First-principles data

C2Ta2Zr [Immm, orthorhombic] by r2SCAN+rVV10 -> ΔHf -0.79 eV/atom
Ca2ClFH4Rb2 [I4/mmm, tetragonal] by LDA -> ΔHf -1.32 eV/atom
BaCrSe3 [C2221, orthorhombic] by r2SCAN+rVV10 -> ΔHf -1.34 eV/atom
AlGa3N2P2 [Amm2, orthorhombic] by LDA (remark: doubtful: it includes the strain energy of another functional's geometry) -> ΔHf -0.49 eV/atom
Au6NiPd4 [C2/m, monoclinic] by r2SCAN -> ΔHf -0.06 eV/atom
Cd4S2SeTe [I-4m2, tetragonal] by MACE-MPA-0 (machine-learned potential) -> ΔHf -0.42 eV/atom
Cs2F5Pd [P4/mmm, tetragonal] by r2SCAN -> ΔHf -2.38 eV/atom
CsRbK2OI2 [I4mm] by SevenNet-l3i5 (machine-learned potential) -> ΔHf -1.41 eV/atom
GeHfO8Zr2 [I4/mmm, tetragonal] by PBEsol -> ΔHf -2.85 eV/atom
Bi2CuF8 [C2/m, monoclinic] by PBEsol -> ΔHf -2.07 eV/atom
NaNb3O18SrTe3 [P-3m1, trigonal] by PBEsol -> ΔHf -1.88 eV/atom
H4K6S [Cmcm, orthorhombic] by r2SCAN+rVV10 -> ΔHf -0.54 eV/atom
Sr2AsCl [R-3m] by r2SCAN -> ΔHf -1.97 eV/atom
Ge7Si6C3 [R3m] by PBEsol -> ΔHf 0.40 eV/atom
Mn8N [Fm-3m, cubic] by HSE06 (remark: doubtful: it includes the strain energy of another functional's geometry) -> ΔHf 0.77 eV/atom
ν-dysprosium borate by r2SCAN -> ΔHf -3.38 eV/atom
OZnZr3 [Cmcm, orthorhombic] by HSE06 (remark: doubtful: it includes the strain energy of another functional's geometry) -> ΔHf -1.27 eV/atom
NaS8Zr4 [R-3m, rhombohedral] by r2SCAN+rVV10 -> ΔHf -1.80 eV/atom
Au2Ga2Mg2Ti [R-3m, rhombohedral] by PET-MAD-S 1.6 (machine-learned potential) -> ΔHf -0.44 eV/atom
ordered Ba0.75Sr0.25In [P4/mmm, tetragonal] by r2SCAN -> ΔHf -0.54 eV/atom
Cr0.25V0.75B [Cmcm], random alloy by r2SCAN -> ΔHf -0.79 eV/atom
ytterbium orthoaluminate perovskite by r2SCAN -> ΔHf -3.40 eV/atom
Mg5NiAu6 [Immm] by r2SCAN -> ΔHf -0.49 eV/atom
PtSnZr [P63mc, hexagonal] by r2SCAN -> ΔHf -0.97 eV/atom
CaCl8Pb2Sr [P2/m, monoclinic] by r2SCAN+rVV10 -> ΔHf -2.10 eV/atom
LiS7SiY3 [P63, hexagonal] by r2SCAN -> ΔHf -1.92 eV/atom
Br8K3PuRb3 [R-3m, rhombohedral] by r2SCAN+U -> ΔHf -1.97 eV/atom
VSiO2 [R-3m] by r2SCAN -> ΔHf -1.84 eV/atom
In2S3Se3Y2 [P1, triclinic] by r2SCAN+D3(BJ) (remark: doubtful: it includes the strain energy of another functional's geometry) -> ΔHf -1.51 eV/atom
Sc4PdAu2Ga [R-3m] by PBEsol -> ΔHf -0.80 eV/atom
K3O7P2Rb [C2221, orthorhombic] by r2SCAN -> ΔHf -2.44 eV/atom
Al7Mg3Rh2 [C2/c, monoclinic] by r2SCAN -> ΔHf -0.44 eV/atom